Computed values

Within DFT (r2SCAN), BaYMn$_4$P$_4$ in P4/mmm is found to have a mass density of 5.15 g/cm^3, an energy above the convex hull of competing phases of 97 meV atom⁻¹, a cohesive energy (E$_{coh}$) of 4.23 eV/atom and a total DOS at the Fermi energy of 0.29 per eV per atom.

Within DFT (r2SCAN), SrZn$_5$ in Pnma is found to have a mass density of 6.13 g/cm^3, an energy above the convex hull of competing phases of -26 meV atom⁻¹, a cohesive energy (E$_{coh}$) of 1.79 eV/atom and a total DOS at the Fermi energy of 0.39 per eV per atom.

Within DFT (r2SCAN), YScSe$_2$ in R$\bar{3}$m (nonmagnetic calculation) is found to have a mass density of 5.48 g/cm^3, a cohesive energy (E$_{coh}$) of 5.20 eV/atom and a total DOS at the Fermi energy of 0.55 per eV per atom.

Ag$_2$ZnSnS$_4$ in I$\bar{4}$2m was studied in r2SCAN+rVV10, where its mass density equals 4.86 g/cm^3, its energy above the convex hull of competing phases equals 27 meV atom⁻¹ and its cohesive energy (E$_{coh}$) equals 3.44 eV/atom. In experiments on Ag2ZnSnS4 (pirquitasite, I-4), the density is 4.822 g/cm³ (calculated from X-ray cell, X-ray diffraction).

Within DFT (r2SCAN), Li$_5$CuO$_4$ in C2/m is found to have a mass density of 2.82 g/cm^3, an energy above the convex hull of competing phases of 61 meV atom⁻¹ and a cohesive energy (E$_{coh}$) of 3.99 eV/atom.

Within DFT (r2SCAN), thortveitite-type In$_2$Si$_2$O$_7$ is found to have a mass density of 5.01 g/cm^3, an energy above the convex hull of competing phases of -21 meV atom⁻¹ and a cohesive energy (E$_{coh}$) of 5.60 eV/atom. As measured, it has a density of 5112 kg/m³.

Mg$_3$Mo$_2$B$_6$ in Cmmm was studied in DFT (r2SCAN), where its mass density equals 4.78 g/cm^3, its cohesive energy (E$_{coh}$) equals 5.04 eV/atom and its total DOS at the Fermi energy equals 0.36 per eV per atom.

BaSmIr in Pbcm was studied in DFT (r2SCAN), where its mass density equals 8.59 g/cm^3 and its total DOS at the Fermi energy equals 0.651 per eV per atom.